Calculated properties

DyNaPb2 (P4/mmm)
functional: PET-OMat
temperature derivative of pressure at constant volume and 300 K from a machine-learned interatomic potential: 3.14 MPa/K

Ag3Ca3PSb2 (P-62m)
functional: PET-OMAD
temperature derivative of pressure at constant volume and 300 K from a machine-learned interatomic potential: 4.00 MPa/K

AsLa5Sb3 (P63/mcm)
functional: PET-OMat
temperature derivative of pressure at constant volume and 300 K from a machine-learned interatomic potential: 1.63 MPa/K

half-Heusler IrSbZr
functional: PET-OMAD
temperature derivative of pressure at constant volume and 300 K from a machine-learned interatomic potential: 3.23 MPa/K

MgNNi3 (Pm-3m)
functional: PET-OMat
temperature derivative of pressure at constant volume and 300 K from a machine-learned interatomic potential: 4.78 MPa/K

2H-CuInO2
functional: PET-MAD
temperature derivative of pressure at constant volume and 300 K from a machine-learned interatomic potential: 1.47 MPa/K

CsO6SbU (Imma)
functional: PET-OMat
temperature derivative of pressure at constant volume and 300 K from a machine-learned interatomic potential: 1.40 MPa/K